First-principles data

Calculations on Al0.54La0.31Si0.15O1.575 glass with r2SCAN+rVV10 (remark: a learned potential made the glass) yield a harmonic heat capacity (500 K) of 0.629 J/(g K) and a harmonic heat capacity (600 K) of 0.658 J/(g K).
Calculations on As0.11Sb0.42Se0.47 glass with r2SCAN+rVV10 (remark: a learned potential made the glass) yield a harmonic heat capacity (500 K) of 0.255 J/(g K) and a harmonic heat capacity (600 K) of 0.256 J/(g K).
Calculations on amorphous W61Ni39 with r²SCAN (remark: a learned potential made the glass; some cells are partly ordered) yield a harmonic heat capacity (100 K) of 0.120 J/(g K), a harmonic heat capacity (150 K) of 0.149 J/(g K), a harmonic heat capacity (200 K) of 0.163 J/(g K), a harmonic heat capacity (250 K) of 0.170 J/(g K), a harmonic heat capacity (300 K) of 0.174 J/(g K) and a harmonic heat capacity (400 K) of 0.179 J/(g K).
Calculations on Al0.5Sc0.5O1.5 glass with r2SCAN+rVV10 (remark: a learned potential made the glass) yield a harmonic heat capacity (100 K) of 0.231 J/(g K), a harmonic heat capacity (150 K) of 0.396 J/(g K), a harmonic heat capacity (200 K) of 0.535 J/(g K), a harmonic heat capacity (250 K) of 0.644 J/(g K), a harmonic heat capacity (300 K) of 0.726 J/(g K) and a harmonic heat capacity (400 K) of 0.834 J/(g K).
With r2SCAN+rVV10, we obtain for Ge0.2As0.45Se0.35 glass (remark: a learned potential made the glass) a harmonic heat capacity (500 K) of 0.322 J/(g K) and a harmonic heat capacity (600 K) of 0.324 J/(g K).
With r²SCAN, we obtain for Fe0.82Co0.06Zr0.06B0.06 glass (remark: a learned potential made the glass) a harmonic heat capacity (100 K) of 0.237 J/(g K), a harmonic heat capacity (150 K) of 0.322 J/(g K), a harmonic heat capacity (200 K) of 0.367 J/(g K), a harmonic heat capacity (250 K) of 0.392 J/(g K), a harmonic heat capacity (300 K) of 0.408 J/(g K) and a harmonic heat capacity (400 K) of 0.425 J/(g K).
With r²SCAN, we obtain for Fe0.65Sc0.11P0.18C0.06 glass (remark: a learned potential made the glass) a harmonic heat capacity (100 K) of 0.260 J/(g K), a harmonic heat capacity (150 K) of 0.358 J/(g K), a harmonic heat capacity (200 K) of 0.413 J/(g K), a harmonic heat capacity (250 K) of 0.446 J/(g K), a harmonic heat capacity (300 K) of 0.467 J/(g K) and a harmonic heat capacity (400 K) of 0.490 J/(g K).
Calculations on Ge0.31Si0.27B0.23P0.19O1.98 glass with r2SCAN+rVV10 (remark: a learned potential made the glass; the cells have voids) yield a harmonic heat capacity (100 K) of 0.252 J/(g K), a harmonic heat capacity (150 K) of 0.376 J/(g K), a harmonic heat capacity (200 K) of 0.481 J/(g K), a harmonic heat capacity (250 K) of 0.568 J/(g K), a harmonic heat capacity (300 K) of 0.641 J/(g K) and a harmonic heat capacity (400 K) of 0.754 J/(g K).
With r2SCAN+rVV10, we obtain for Ta0.56Nb0.3Ge0.14O2.43 glass (remark: a learned potential made the glass) a harmonic heat capacity (100 K) of 0.151 J/(g K), a harmonic heat capacity (150 K) of 0.223 J/(g K), a harmonic heat capacity (200 K) of 0.278 J/(g K), a harmonic heat capacity (250 K) of 0.320 J/(g K), a harmonic heat capacity (300 K) of 0.352 J/(g K) and a harmonic heat capacity (400 K) of 0.395 J/(g K).
With r2SCAN+rVV10, we obtain for BSiOxNy glass (B:Si = 58:42, O:N = 93:7) (remark: a learned potential made the glass; the cells have voids) a harmonic heat capacity (100 K) of 0.295 J/(g K), a harmonic heat capacity (150 K) of 0.446 J/(g K), a harmonic heat capacity (200 K) of 0.580 J/(g K), a harmonic heat capacity (250 K) of 0.698 J/(g K), a harmonic heat capacity (300 K) of 0.802 J/(g K) and a harmonic heat capacity (400 K) of 0.970 J/(g K).
With r2SCAN+rVV10, we obtain for Ge0.32Se0.63S0.05 glass (remark: a learned potential made the glass) a harmonic heat capacity (100 K) of 0.217 J/(g K), a harmonic heat capacity (150 K) of 0.265 J/(g K), a harmonic heat capacity (200 K) of 0.291 J/(g K), a harmonic heat capacity (250 K) of 0.305 J/(g K), a harmonic heat capacity (300 K) of 0.313 J/(g K) and a harmonic heat capacity (400 K) of 0.322 J/(g K).
Calculations on Fe0.48Y0.19Co0.17Ga0.16 glass with r²SCAN (remark: a learned potential made the glass) yield a harmonic heat capacity (500 K) of 0.376 J/(g K) and a harmonic heat capacity (600 K) of 0.378 J/(g K).
With r2SCAN+rVV10, we obtain for amorphous As30Te59Se11 (remark: a learned potential made the glass) a harmonic heat capacity (100 K) of 0.186 J/(g K), a harmonic heat capacity (150 K) of 0.209 J/(g K), a harmonic heat capacity (200 K) of 0.219 J/(g K), a harmonic heat capacity (250 K) of 0.224 J/(g K), a harmonic heat capacity (300 K) of 0.227 J/(g K) and a harmonic heat capacity (400 K) of 0.230 J/(g K).
Calculations on Cu–Zr glass (75 at.% Cu and 25 at.% Zr) with r²SCAN (remark: a learned potential made the glass; some cells are partly ordered) yield a harmonic heat capacity (500 K) of 0.347 J/(g K) and a harmonic heat capacity (600 K) of 0.349 J/(g K).
With r2SCAN+rVV10, we obtain for Ge0.5Si0.07Sb0.13S0.3 glass (remark: a learned potential made the glass) a harmonic heat capacity (500 K) of 0.377 J/(g K) and a harmonic heat capacity (600 K) of 0.381 J/(g K).
Calculations on Ge0.27Si0.2Te0.53 glass with r2SCAN+rVV10 (remark: a learned potential made the glass) yield a harmonic heat capacity (100 K) of 0.186 J/(g K), a harmonic heat capacity (150 K) of 0.218 J/(g K), a harmonic heat capacity (200 K) of 0.236 J/(g K), a harmonic heat capacity (250 K) of 0.246 J/(g K), a harmonic heat capacity (300 K) of 0.252 J/(g K) and a harmonic heat capacity (400 K) of 0.259 J/(g K).